DFT results

DFT (r2SCAN) predicts that CrMn5 (Cmmm, no. 65) has a Cr magnetic moment of -3.15 μ_B.
DFT (r2SCAN) predicts that Eu4Mg3H14 (P-62m, no. 189) has a cell volume per atom of 12 Å^3/atom.